Simulation summary

monoclinic zirconium dioxide in P2_1/c, monoclinic, C–F complex (C_O–F_O) by r²SCAN (remark: the host may rearrange around C_O(+4)) → binding energy (positive if they attract) (C_O(+4) + F_O(+1) → C_O–F_O(+5)) -0.24 eV
monoclinic hafnia, C–Si complex (C_O–Si_Hf) by r²SCAN → binding energy (positive if they attract) (C_O(+4) + Si_Hf(0) → C_O–Si_Hf(+4)) 2.87 eV, binding energy (positive if they attract) (C_O(+3) + Si_Hf(0) → C_O–Si_Hf(+3)) 2.89 eV, binding energy (positive if they attract) (C_O(+2) + Si_Hf(0) → C_O–Si_Hf(+2)) 3.09 eV, binding energy (positive if they attract) (C_O(-2) + Si_Hf(0) → C_O–Si_Hf(-2)) 1.30 eV
ordered Hf0.5Zr0.5O2 in Pc, monoclinic, La–Si complex (La_Zr–Si_Hf), an ordered alloy by PBE0 → binding energy (positive if they attract) (La_Zr(-1) + Si_Hf(+1) → La_Zr–Si_Hf(0)) 0.74 eV, binding energy (positive if they attract) (La_Zr(-1) + Si_Hf(0) → La_Zr–Si_Hf(-1)) 0.82 eV
bixbyite In2O3 in Ia-3, C on O's site next to Si on In's site by HSE06 (remark: C_O–Si_In(+3) has rearranged away from the named sites) → binding energy (positive if they attract) (C_O(+2) + Si_In(+1) → C_O–Si_In(+3)) 1.29 eV